With DFT (r2SCAN), we obtain for Cu2HfTe3 (space group P21/m) a conventional cell volume (12 atoms) of 305.5 Å³. Calculations on tungsten phosphide (WP) (space group P-6m2, No. 187) with DFT (r2SCAN) yield a cell volume V of 28.92 Å³ and a number of formula units Z of 1. With r2SCAN+rVV10, we obtain for NbWHfC3 (space group P3m1, No. 156) a cell volume (6 atoms) of 84.55 Å³. With MACE-MPA-0 (machine-learned potential), we obtain for Mg2ZnCd2O5 (space group Imm2, No. 44) a unit-cell volume (20 atoms) of 279.8 Å³ and a volume per atom of 13.99 Å³. Calculations on PH2Cl2 (space group R3m, No. 160) with r2SCAN+D4 yield a unit cell volume (hexagonal axes, 30 atoms) of 623.1 Å³. With DFT (r2SCAN), we obtain for tetragonal scheelite bismuth vanadate a cell volume of 304.8 Å³ and a number of formula units Z of 4. With DFT (PBEsol), we obtain for BaCoNiAs2 (space group I-4m2, No. 119) a unit cell volume of 192.6 Å³, a number of atoms in the cell of 10 and a volume per atom of 19.26 Å³. With DFT (PBE), we obtain for Cs3CoI5 (space group P6_3, No. 173) a unit-cell volume of 968.9 Å³ and a number of formula units Z of 2. With r2SCAN+rVV10, we obtain for CuGa3As2Te2 (space group P-4m2) a unit cell volume of 197.3 Å³ and a number of formula units Z of 1. Calculations on Mo3Fe2C (space group P4_132, No. 213) with DFT (PBE) yield a unit cell volume (24 atoms) of 304.3 Å³. With DFT-LDA, we obtain for rock-salt InN (space group Fm-3m) a volume of the unit cell of 99.28 Å³ and a number of formula units Z of 4. Calculations on Pb2Pt2SSe3 (space group P4mm, No. 99) with PET-OMAD-S (machine-learned potential) yield a unit-cell volume of 176.4 Å³, a number of formula units Z of 1 and a volume per atom of 22.04 Å³. Calculations on MgV2O4 (space group I4_1/a, No. 88) with r2SCAN+U yield a volume of the unit cell of 299.3 Å³ and a number of atoms in the cell of 28. With hybrid DFT (HSE06), we obtain for TaNiSi (space group C2/m) a volume of the conventional unit cell of 159.3 Å³, a number of formula units Z of 4 and a volume per atom of 13.27 Å³. Calculations on KCuHfSe3 (space group P21/m) with DFT (r2SCAN) yield a volume of the conventional unit cell (Z = 2) of 299.4 Å³. Calculations on TeSeO4 (space group Pmc2_1, No. 26) with HSE06+D3(BJ) yield a volume of the conventional unit cell of 173.6 Å³ and a number of atoms in the cell of 12. With DFT (PBE), we obtain for fluorite hafnium oxide a unit cell volume (12 atoms) of 131.4 Å³. With DFT-LDA, we obtain for Al2In2AsBi3 (space group Pmm2, No. 25) a cell volume (8 atoms) of 249.3 Å³. Calculations on Y2Ru2Sn (space group C2/c, No. 15) with DFT (r2SCAN) yield a cell volume (Z = 4) of 431.4 Å³. Calculations on CsVAs2S7 (space group C2) with MACE-MPA-0 (machine-learned potential) (remark: doubtful: it relaxed to a cell whose proportions differ from the given one's by over 8%) yield a unit cell volume (Z = 2) of 625.3 Å³. Calculations on Fe7Ni (space group Im-3m, No. 229) with DFT (PBE) yield a cell volume of 184.9 Å³ and a number of atoms in the cell of 16. With PET-OMat-S (machine-learned potential), we obtain for Ta4Mo3 (space group P6/mmm, No. 191) a volume of the unit cell (Z = 1) of 123.4 Å³. Calculations on chlorargyrite (silver chloride) with PBE+D3(BJ) yield a conventional cell volume of 168.5 Å³ and a number of formula units Z of 4. With DFT (PBEsol), we obtain for Ruddlesden–Popper NaLaTiO4 a unit cell volume (14 atoms) of 182.7 Å³. With r2SCAN+rVV10, we obtain for ScHfTiB6 (space group P-6m2, No. 187) a cell volume V (Z = 1) of 84.87 Å³. With DFT (r2SCAN), we obtain for BaNa2GeSSe3 (space group P1, No. 1) a cell volume V of 215.8 Å³ and a number of atoms in the cell of 8. Calculations on CoNiAs2 (space group P-3m1, No. 164) with DFT (PBEsol) yield a cell volume of 54.08 Å³, a number of formula units Z of 1 and a volume per atom of 13.52 Å³. Calculations on RbIn3I4 (space group Cmmm, No. 65) with hybrid DFT (HSE06) yield a unit cell volume (Z = 2) of 729.7 Å³. With hybrid DFT (HSE06), we obtain for ScAgGe2 (space group P4/nmm, No. 129) a unit cell volume of 145.2 Å³, a number of formula units Z of 2 and a volume per atom of 18.15 Å³. Calculations on CsMg2Sn2As3 (space group Pmmm) with DFT (r2SCAN) yield a cell volume of 238.5 Å³ and a number of formula units Z of 1. Calculations on La2ZnPbO6 (space group P4/mmm, No. 123) with MACE-MPA-0+D3(BJ) (machine-learned potential) yield a conventional cell volume (Z = 1) of 138.2 Å³. Calculations on Pd10CdGaAs2 (space group Pmmm, No. 47) with PET-OMAD-S (machine-learned potential) yield a unit cell volume of 216.6 Å³ and a number of formula units Z of 1.